Formula & Symmetry & System & Method & Remark & Highest zone-center phonon frequency [cm-1] \\
\hline
CsInF$_3$ & No. 225 & - & PBEsol & without LO-TO splitting & 451 \\
InGaBAlP$_4$ & No. 6 & -3.6% strain along [001], no Poisson relaxation & HSE06 & without LO-TO splitting & 687 \\
TaSbO5 & C2/c & - & r2SCAN & without LO-TO splitting & 932 \\
Pb$_2$Hf$_2$ZrO$_8$ & No. 12 & - & MACE-MPA-0 (machine-learned potential) & without LO-TO splitting & 599 \\
VAgGa$_2$ & No. 123 & - & PBEsol & without LO-TO splitting & 280 \\
NaAg$_4$Br$_5$ & No. 139 & (001) in-plane biaxial strain of -1.6% & MACE-MPA-0 (machine-learned potential) & without LO-TO splitting & 165 \\
alpha-nitrate of potash & - & - & r2SCANh & without LO-TO splitting & 1513 \\
Ba6Ir5O16 & Cmce & - & r2SCAN & has imaginary modes; without LO-TO splitting & 712 \\